Calculated properties

| crystal | symmetry | functional | E_hull [meV per atom] | cohesive energy per atom [eV/atom] | electronic density of states at the Fermi level N(EF) [per eV per atom] | unrenormalised electronic heat capacity coefficient [mJ/(mol K²)] | crystal density [g/cm^3] | formation enthalpy with spin-orbit coupling [eV/atom] |
|---|---|---|---|---|---|---|---|---|
| Sr2Au4Ga3Sn | P-4m2 | r2SCAN meta-GGA | 4 | 3.53 | 0.39 | 9.1 | 9.62 | -0.639 |